{"formula": "Mn2SnS6", "sg": "C2/m", "xc": "HSE06", "theoretical Eg^dir [eV]": 1.22, "theoretical band gap including spin-orbit coupling [eV]": 1.00}
{"formula": "InNb2Pd", "sg": "Fm-3m, #225", "xc": "r2SCAN", "V/N [Å³ per atom]": 18.1}
{"formula": "α-silicon nitride", "sg": "P31c, #159", "case": "As substituting for N (AsN), 6c site (0.0, 0.69, 0.04), most favorable growth conditions for this defect", "xc": "r2SCAN with HSE06 band edges", "remark": "further charges may be stable", "E_f(q = +4, EF = E_VBM) [eV]": 1.87, "E_f(q = +2, EF = E_VBM) [eV]": 1.99, "E_f(q = +1, EF = E_VBM) [eV]": 2.87, "E_f(q = 0, EF = E_VBM) [eV]": 4.22, "E_f(q = -1, EF = E_VBM) [eV]": 9.66}
{"formula": "C5H4LiNO3S", "sg": "P-1, #2", "xc": "r2SCAN+rVV10", "electron occupation of the 1s subshell per hydrogen atom": 0.7, "occupied H 1s band center relative to the valence band maximum [eV]": -5.23, "electron occupation of the 3p subshell per sulfur atom": 1.5, "occupied S 3p band center relative to the valence band maximum [eV]": -6.31}
{"formula": "Bi2Cu2LaO4S2", "sg": "I4/mmm, #139", "xc": "r2SCAN+rVV10", "bulk modulus K [GPa]": 78}
{"formula": "Er2MnC4", "sg": "P-1", "xc": "r2SCAN", "shortest C–C distance [Å]": 1.36, "dNN(Mn–C) [Å]": 1.91, "dNN(Er–C) [Å]": 2.33}
{"formula": "amorphous Si24As30Te26Se20", "xc": "r2SCAN+rVV10", "remark": "a learned potential made the glass", "specific mass [g/cm3]": 4.22}
{"formula": "boron carbide (B13C2)", "xc": "r2SCAN", "ħω_p [eV]": 3.2, "r.m.s. band velocity at the Fermi level [×10⁶ m/s]": 0.38, "ω_log [meV]": 69, "α²F(ω)/ω-weighted RMS phonon energy [meV]": 80, "λ⟨ω²⟩ [meV²]": 5000, "energy below which phonons contribute 50% of the EPC constant λ [meV]": 76}
{"formula": "CoHf6Sb2", "sg": "P-62m, #189", "case": "element: Co", "xc": "PBEsol, harmonic", "lowest zone-centre optic phonon wavenumber calculated with PBEsol (negative when imaginary) [1/cm]": 84, "highest Γ-point phonon frequency without LO-TO splitting (PBEsol) [1/cm]": 210, "lowest cell-doubling zone-boundary phonon frequency from PBEsol (imaginary frequencies given as negative) [1/cm]": 55, "most negative phonon frequency (PBEsol, 0 if no imaginary modes) [1/cm]": 0, "maximum lattice vibrational frequency at the PBEsol level [1/cm]": 223, "PBEsol mean phonon frequency ⟨ω⟩ [1/cm]": 129}
{"formula": "BiC2GaZr4", "sg": "P-6m2, #187", "xc": "r2SCAN", "theoretical band gap including spin-orbit coupling [eV]": 0.00}
{"formula": "AuIn4NiSr2", "sg": "Amm2, #38", "xc": "r2SCAN", "density of states at the Fermi level with spin-orbit coupling [per eV per atom]": 0.43}
{"formula": "AuBa2F6", "sg": "Cmce, #64", "xc": "r2SCAN", "saturation magnetization [T]": 0.076}
{"formula": "La2NiRh4Sb3", "sg": "P-4m2", "xc": "r2SCAN", "bulk modulus K [GPa]": 127}
{"formula": "europium disilicide (EuSi2)", "sg": "P6/mmm, #191", "xc": "r2SCAN", "Eu-5d N(EF) per eV per Eu atom": 0.35, "Eu-4f N(EF) per eV per Eu atom": 0.39, "Si-3p N(EF) per eV per Si atom": 0.19}
{"formula": "CuO2Se2Sr2Zn", "sg": "P3m1, #156", "xc": "r2SCAN", "phonon cutoff frequency [1/cm]": 573, "centroid of the phonon DOS [1/cm]": 195, "Debye temperature θD from the average phonon frequency [K]": 374, "widest gap in the phonon density of states [1/cm]": 103, "ZPE [meV per atom]": 36.3, "specific isochoric heat capacity cv at T = 298 K [J/g·K]": 0.367}
{"formula": "Al2Ni2TaV", "sg": "P-4m2, #115", "xc": "vdW-DF3-opt2", "min. optical phonon freq. at Γ (imag. as negative) [1/cm]": 135.4}
{"formula": "AlAu2SnThY", "sg": "P-4m2, #115", "xc": "r2SCAN", "volumetric mass density [g/cm3]": 9.32, "energy above the convex hull of competing phases [meV per atom]": 55, "atomization energy per atom [eV per atom]": 4.75}
{"formula": "AlB6Cr2", "sg": "P6/mmm, #191", "xc": "r2SCAN", "Re εr at 633 nm wavelength": 5.4, "imaginary relative permittivity (2nk) at 633 nm": 18}
{"formula": "BCaCo", "sg": "P4/nmm, #129", "xc": "r2SCAN+rVV10", "unscreened free-carrier plasma energy ħω_p [eV]": 1.82, "lowest principal unscreened plasma frequency [eV]": 1.43, "lowest plasmon energy ħω_pl [eV]": 10.70, "solar absorptance αs (opaque) [%]": 50, "fraction of daylight transmitted by a 10-nm-thick film [%]": 43, "hyperbolic bandwidth [eV]": 0.00}
{"formula": "Hf2N4SrZn", "sg": "Cmcm, #63", "xc": "r2SCAN", "V/N [Å³ per atom]": 13.0}
{"formula": "monoclinic gallium telluride", "case": "Sb substituting for Te (SbTe), 4i site at (0.34, 0, 0.32)", "xc": "r2SCAN+rVV10 with HSE06 band edges", "number of unpaired spins in charge state 0": 1, "number of unpaired spins in charge state -1": 0.00}
{"formula": "Nb2MnSi2", "sg": "P4/mbm", "xc": "r2SCAN", "formation energy [eV per atom]": -0.61}
{"formula": "HfOs/β-Ga2O3(001) Schottky contact", "xc": "r2SCAN", "specific interfacial energy [J m⁻²]": -1.74}
{"formula": "Fe4GaN2Zn", "sg": "P-6m2, #187", "xc": "vdW-DF-cx", "magnetization M [Bohr magnetons per atom]": 0.56}
{"formula": "Ba2Zn3As2O2", "sg": "I4/mmm", "xc": "r2SCAN", "remark": "has imaginary modes", "lowest phonon frequency ω_min (imaginary shown as negative) [1/cm]": -259, "phonon cutoff frequency [1/cm]": 494, "maximum ωLO(Γ) [1/cm]": 409}
{"formula": "AlCo2Ge", "sg": "P4/mmm, #123", "xc": "r2SCAN", "bulk modulus K [GPa]": 195}
{"formula": "Cl3P2SbSr6", "sg": "C2/m, #12", "xc": "r2SCAN+rVV10", "mean net atomic charge of Sr from Bader analysis [e]": 1.46, "mean net atomic charge of Sb from Bader analysis [e]": -1.96, "mean net atomic charge of P from Bader analysis [e]": -2.04, "mean net atomic charge of Cl from Bader analysis [e]": -0.91}
{"formula": "Na3TaF8", "sg": "C2/c", "xc": "r2SCAN", "specific isochoric heat capacity cv at T = 298 K [J/g·K]": 0.626}
{"formula": "MgMn2S4", "sg": "P2/m", "xc": "r2SCAN", "formation energy [eV per atom]": -1.06}
{"formula": "CsF6NaSi", "sg": "P312, #149", "xc": "r2SCAN", "size of the Na NMR quadrupolar coupling CQ [MHz]": 2.97, "highest-frequency Na NQR line [MHz]": 1.49, "electric field gradient Vzz at Si [×10²¹ V/m²]": 0.045, "ηQ(Si)": 0.00, "electric field gradient Vzz at F [×10²¹ V/m²]": 11.7, "ηQ(F)": 0.06}
{"formula": "Cl5KLiPu", "sg": "C2/c, #15", "xc": "r2SCAN+rVV10", "dNN(Li–Cl) [Å]": 2.34, "dNN(Pu–Cl) [Å]": 2.71, "dNN(K–Cl) [Å]": 3.07}
{"formula": "magnesium indium oxide (MgIn2O4)", "sg": "P4122, #91", "xc": "r2SCAN", "thermal pressure slope ∂Pth/∂T along a at 300 K [MPa/K]": 2.8, "b-axis thermal pressure coefficient at 300 K [MPa/K]": 2.8, "thermal pressure coefficient along the c axis at 300 K [MPa/K]": 2.8}